DFT results

compound & space group & functional & energy above the hull (EAH) [meV per atom] & atomization energy per atom [eV/atom] & mass density [g/cm^3] & formation energy with SOC [eV/atom] \\
\hline
C28H38Cl2Cu2N2P2PtS2 & P-1, No. 2 & r2SCAN+rVV10 & 208 & 4.55 & 1.87 & -0.073 \\
Br8Ga2InPa & P2/m, No. 10 & r2SCAN+rVV10 & 112 & 3.33 & 4.27 & -1.046 \\